- Mg$_2$PdAu$_5$Zn$_2$Al$_2$ in P-3m1: r2SCAN net spin moment 0.00 μB per atom
- I41/a CaZnF4(001) on Pmc21 AlGaN2(100) [wurtzite (11-20)]: r²SCAN+rVV10 with HSE06 band edges valence-band offset (CaZnF$_4$ minus AlGaN$_2$) -3.41 eV, conduction-band offset (CaZnF$_4$ minus AlGaN$_2$) 0.0214 eV
- CaMnCl4 in P2/m: r²SCAN+U+rVV10 effective mass of electrons 2.10 m0
- (010)-oriented Ba$_2$TiS$_3$Se surface in Immm, 7.3 Å film: HSE06 computed band gap 0.78 eV
- Cs$_2$CdZnF$_6$ in Fm-3m: r2SCAN (remark: without LO-TO splitting) ω$_{max}$(Γ) 453 cm^-1
- FeNiRuGe in F-43m: r²SCAN+SOC spin magnetisation 0.85 T
- CaPd$_2$Au$_3$ in P6/mmm: r2SCAN L* value 77, CIE a* 4, b* value 1, chroma C* 4
- Cu$_6$ZnO$_8$ in Fm-3m, -1% uniaxial strain along [111]: r2SCAN lattice parameter a 9.018 Å, density 5.204 g/cc, mean NN distance 1.900 Å, minimum first-shell coordination distance d$_{min}$ of Cu 1.877 Å, maximum first-shell bond length around copper 1.891 Å, mean transverse strain ε$_{trans}$ 0.410 %
- LaWSbO$_6$ in Pca2$_1$: r2SCAN net spin moment 0.00 μB per atom
- BaCa$_2$La in R3m: r2SCAN L* value 81, CIE a* 1, b* value -1, chroma C* 2
- SrMg$_2$BiSb in P3m1: HSE06+SOC S (undoped, τ ∝ 1/DOS, 600 K) 489 uV/K, S (undoped, τ ∝ 1/DOS, 900 K) 288 uV/K
- Rb$_2$PdSnTe$_4$ in I4/mcm: r²SCAN+rVV10 K$_0$ 21 GPa